Computed values

crystal; space group; case; functional; result
AlTi3C; Pm-3m; under biaxial strain of +1.2% in the (001) plane; DFT (r2SCAN); minimum optical phonon frequency ω_min at the Γ point (imaginary modes negative) 214.1 cm^-1
platinum(II) sulfate (PtSO4); I222; -; r²SCAN+rVV10; cohesion energy calculated with SO coupling 4.23 eV per atom
ScTaNbO6; P42nm; -; DFT (r2SCAN); electron effective mass 2.20 m₀
MnVO4; Pc; -; r²SCAN+U; "Curie temp. 93 K; magnetic transition temperature from mean-field theory (MFT) 123 K; Weiss constant θ 123 K; width of the magnon spectrum 26 meV; spin-wave stiffness constant D 47 meV Å²; micromagnetic exchange stiffness 1.2 pJ/m"